Computed values

| formula | symmetry | system | theory | remark | result |
|---|---|---|---|---|---|
| TmAgSe2 | #19 | interstitial H (H_i), at the defect's most favorable μ limit | r2SCAN with HSE06 band edges | - | defect formation energy of the +1 charge state for E_F at the valence band edge 0.75 eV; defect formation energy of the -1 charge state for E_F at the valence band edge 2.95 eV |
| Sb2Te2S | R-3m | Tm on Sb's site, in the growth that favours it most | r2SCAN+rVV10 with HSE06 band edges | - | defect formation energy of the 0 charge state for E_F at the valence band edge 0.93 eV |
| Hf2RhIrAs2 | #6 | O substitutional on As (O_As), 1a site at x = 0.88, y = 0, z = 0.63, growth conditions giving the lowest defect formation energy | r2SCAN with HSE06 band edges | further charges may be stable | defect formation energy of the 0 charge state for E_F at the valence band edge 5.50 eV; defect formation energy of the -1 charge state for E_F at the valence band edge 5.62 eV |
| 2H-WS2 | #194 | Ta substitutional on W (Ta_W), at the defect's most favorable μ limit | r2SCAN+rVV10 with HSE06 band edges | - | defect formation energy of the 0 charge state for E_F at the valence band edge 0.20 eV; defect formation energy of the -1 charge state for E_F at the valence band edge 0.30 eV |
| Mg2Zn3SeS4 | I-4m2 | S on Se's site, in the growth that favours it most | r2SCAN with HSE06 band edges | Its formation energy is below zero at every Fermi level, so either the crystal takes up this defect in bulk, or a competing phase that would limit it isn't listed | defect formation energy of the 0 charge state for E_F at the valence band edge -0.19 eV |
| La3InO6 | #36 | Mg substitutional on La (Mg_La), 8b lattice site, (x, y, z) = (0.2, 0.39, 0.04), growth limit where this defect forms most easily | r2SCAN with HSE06 band edges | further charges may be stable | defect formation energy of the +1 charge state for E_F at the valence band edge 1.02 eV; defect formation energy of the 0 charge state for E_F at the valence band edge 2.66 eV; defect formation energy of the -1 charge state for E_F at the valence band edge 3.83 eV |
| ordered Ga0.25Al0.75P | #215 | interstitial H (H_i), at the defect's most favorable μ limit | r2SCAN with HSE06 band edges | - | defect formation energy of the +1 charge state for E_F at the valence band edge 0.91 eV; defect formation energy of the 0 charge state for E_F at the valence band edge 2.75 eV; defect formation energy of the -1 charge state for E_F at the valence band edge 3.57 eV |
| GaAl2Sb3 | #9 | native Sb interstitial (Sb_i), at the defect's most favorable μ limit | r2SCAN+rVV10 with HSE06 band edges | - | defect formation energy of the +1 charge state for E_F at the valence band edge 3.29 eV; defect formation energy of the 0 charge state for E_F at the valence band edge 3.58 eV; defect formation energy of the -1 charge state for E_F at the valence band edge 4.19 eV; defect formation energy of the -2 charge state for E_F at the valence band edge 6.33 eV |
| ordered AlSb0.125As0.875 | #216 | C substitutional on As (C_As), Wyckoff site 24g, x = 0.5, y = 0.25, z = 0.25, growth conditions minimizing the defect's E_form | r2SCAN with HSE06 band edges | - | defect formation energy of the 0 charge state for E_F at the valence band edge 1.99 eV; defect formation energy of the -1 charge state for E_F at the valence band edge 2.06 eV |
| Sr3BiN | #221 | C substitutional on Bi (C_Bi), at the defect's most favorable μ limit | r2SCAN+rVV10 with HSE06 band edges | - | defect formation energy of the +1 charge state for E_F at the valence band edge 3.70 eV; defect formation energy of the 0 charge state for E_F at the valence band edge 3.78 eV; defect formation energy of the -1 charge state for E_F at the valence band edge 4.23 eV |
| Zn2Ti3O8 | P4332 | Ti vacancy, in the growth that favours it most | r2SCAN with HSE06 band edges | - | defect formation energy of the +4 charge state for E_F at the valence band edge 3.15 eV; defect formation energy of the +3 charge state for E_F at the valence band edge 3.27 eV; defect formation energy of the +1 charge state for E_F at the valence band edge 4.35 eV; defect formation energy of the -1 charge state for E_F at the valence band edge 8.00 eV; defect formation energy of the -2 charge state for E_F at the valence band edge 10.38 eV |
| PtIn6Ge2O9 | #225 | antisite Pt on the In sublattice (Pt_In), at the defect's most favorable μ limit | r2SCAN with HSE06 band edges | - | defect formation energy of the -2 charge state for E_F at the valence band edge 7.06 eV; defect formation energy of the -3 charge state for E_F at the valence band edge 9.04 eV |
| LaTa3O9 | #12 | Cl substitutional on O (Cl_O), most favourable growth environment for this defect, position 4i, (x, y, z) = (0.32, 0, 0.0) | r2SCAN with HSE06 band edges | - | defect formation energy of the +1 charge state for E_F at the valence band edge -2.06 eV; defect formation energy of the 0 charge state for E_F at the valence band edge 1.73 eV |
| CaMg2As2 | #164 | Pr substitutional on Ca (Pr_Ca), at the defect's most favorable μ limit | r2SCAN with HSE06 band edges | - | defect formation energy of the +1 charge state for E_F at the valence band edge -1.16 eV; defect formation energy of the 0 charge state for E_F at the valence band edge 0.44 eV |
| NaPrTe2 | #227 | I substitutional on Te (I_Te), at the defect's most favorable μ limit | r2SCAN+rVV10 with HSE06 band edges | - | defect formation energy of the +1 charge state for E_F at the valence band edge -1.04 eV; defect formation energy of the 0 charge state for E_F at the valence band edge 0.56 eV |
| Tb3Cu3Sb4 | #220 | Mg substitutional on Tb (Mg_Tb), at the defect's most favorable μ limit | r2SCAN with HSE06 band edges | - | defect formation energy of the 0 charge state for E_F at the valence band edge 0.94 eV; defect formation energy of the -1 charge state for E_F at the valence band edge 0.96 eV |